When K2Mg(H2P2O7)2·2H2O in P-1 is calculated with r2SCAN meta-GGA, the energy offset between the first and second valence bands is 0.00 eV.

When Ba4GeAs4 in P4_2/nmc, no. 137 is calculated with r²SCAN+rVV10, the energy offset between the first and second valence bands is 0.00 eV.

We ran r²SCAN+rVV10 on AgP3S6 in P2/c, no. 13 and found that its energy offset between the first and second valence bands is 0.00 eV.

We ran r²SCAN+rVV10 on C12H10Br2Te in I41 and found that its energy offset between the first and second valence bands is 0.12 eV.

We ran r2SCAN meta-GGA on Ba2CaO2Cl2 in I4/mmm and found that its energy offset between the first and second valence bands is 0.00 eV.

When Th2H2SeS2 in R-3m, no. 166 is calculated with r²SCAN+rVV10, the energy offset between the first and second valence bands is 0.00 eV.

We ran r2SCAN meta-GGA on SnZnK2 in Cmcm, no. 63 and found that its energy offset between the first and second valence bands is 0.59 eV.

We ran r2SCAN meta-GGA on AlSrLiF6 in P-31c, no. 163 and found that its energy offset between the first and second valence bands is 0.00 eV.

When HfFeIrAl in F-43m is calculated with r2SCAN meta-GGA, the energy offset between the first and second valence bands is 0.00 eV.

We ran r²SCAN+rVV10 on Zn2K2Te2S in C2/m, no. 12 and found that its energy offset between the first and second valence bands is 0.15 eV.

We ran r2SCAN meta-GGA on Al2LaB28 in P1, no. 1 and found that its energy offset between the first and second valence bands is 1.11 eV.

We ran r2SCAN meta-GGA on Cu2Li7N3 in R-3m, no. 166 and found that its energy offset between the first and second valence bands is 0.00 eV.

When Li5NIBr in Imm2, no. 44 is calculated with r2SCAN meta-GGA, the energy offset between the first and second valence bands is 0.05 eV.

When LiSr2ReN4 in P21/m is calculated with r2SCAN meta-GGA, the energy offset between the first and second valence bands is 0.19 eV.

We ran r2SCAN meta-GGA on Ta2O5 in C2/m, no. 12 and found that its energy offset between the first and second valence bands is 0.15 eV.

We ran r2SCAN meta-GGA on Pd2As2O7 in C2/c, no. 15 and found that its energy offset between the first and second valence bands is 0.00 eV.